First-principles data

r²SCAN predicts that Pd7H5 (space group Immm) has a cell volume V of 233.5 Å³ and a number of atoms in the cell of 24.
r²SCAN gives CmNbO4 (space group P2/c) a cell volume V of 156.6 Å³ and a number of atoms in the cell of 12.
HSE06 predicts that Sr2TiIrO6 (space group C2/m) has a unit-cell volume (20 atoms) of 238.5 Å³.
r²SCAN predicts that Sr2ZrTiO6 (space group Fm-3m) has a unit-cell volume of 523.5 Å³ and a number of formula units Z of 4.
r²SCAN gives monoclinic KZrPO5 (space group C2/c) a unit-cell volume (Z = 4) of 439.3 Å³.
r2SCAN+U gives Ca2VO4 (space group P21/c) a cell volume of 370.7 Å³, a number of formula units Z of 4 and a volume per atom of 13.24 Å³.
HSE06 predicts that rhombohedral Li3Bi5(PO4)6 (space group R3) has a unit-cell volume (hexagonal axes, 114 atoms) of 1552 Å³.
PBEsol predicts that monoclinic BaAgF6 (space group C2/m) has a unit cell volume (16 atoms) of 236.1 Å³.